First-principles data

formula, space group, theory, remark, result
a-Mg0.6Lu0.4O1.2 on 4H-SiC, -, r²SCAN, a learned potential made the glass, density of the dielectric 6.086 g/cm³; ε∞ of the gate dielectric 3.256
double perovskite La2NiRuO6, -, r2SCAN+U, -, electron effective mass at 7° from the normal to the ab plane 1.5 m_0; electron m* (∥ b) 2.1 m_0; electron effective mass along a direction 7° from [100] 4.1 m_0
CsNbN2, No. 227, r²SCAN, -, formation energy -1.00 eV/atom
calcium cyanamide, No. 62, r²SCAN, -, effective mass of electrons 0.91 m_0